First-principles data

* MgTiZnPt (#216): PBEsol lowest Γ-point phonon frequency excluding acoustic modes (imaginary reported as negative) 103.7 cm⁻¹, λ_ep 0.448, electron mean free path at 300 K 10.64 nm
* MoCr8 (#139): PET-OMat-S (machine-learned potential) lowest Γ-point phonon frequency excluding acoustic modes (imaginary reported as negative) 157.9 cm⁻¹
* TaBAsO (#129): MACE-MPA-0 (machine-learned potential) (remark: doubtful: it relaxed to a cell whose proportions differ from the given one's by over 8%) lowest Γ-point phonon frequency excluding acoustic modes (imaginary reported as negative) -567.4 cm⁻¹
* Ga2AsSb (Cm), +3% uniaxial strain along [100], other dimensions held: r2SCAN lowest Γ-point phonon frequency excluding acoustic modes (imaginary reported as negative) 53.02 cm⁻¹
* hexagonal tungsten silicide, +2% biaxial (10-10) strain at constant perpendicular cell length: PET-MAD-S 1.6+D3(BJ) (machine-learned potential) lowest Γ-point phonon frequency excluding acoustic modes (imaginary reported as negative) 144.1 cm⁻¹
* Sc2SeO (#166): SOGGA lowest Γ-point phonon frequency excluding acoustic modes (imaginary reported as negative) 190.9 cm⁻¹
* MoSTe (#8): PET-OMat-S+D3(BJ) (machine-learned potential) lowest Γ-point phonon frequency excluding acoustic modes (imaginary reported as negative) 82.54 cm⁻¹
* Zn6TeS4Se (#8): PBEsol lowest Γ-point phonon frequency excluding acoustic modes (imaginary reported as negative) 58.10 cm⁻¹, average high-frequency dielectric constant 6.771, directionally averaged long-wavelength refractive index 2.602